Simulation summary

Task: estimate the r2SCAN+U+rVV10 result for rhombohedral Mn3VCl8 (#166).
Answer: Mn 3d electron count per atom (filled states) 5.2, occupied Mn 3d band centre relative to the VBM -3.82 eV, V 3d electron count per atom (filled states) 3.6, occupied V 3d band centre relative to the VBM -0.80 eV, Cl 3p electron count per atom (filled states) 5.6 and occupied Cl 3p band centre relative to the VBM -3.70 eV

Task: estimate the MS2 result for cubic RuIr7 (#225).
Answer: density of electronic states g(E) within roughly 0.2 eV on either side of the Fermi level 0.826 states/eV per atom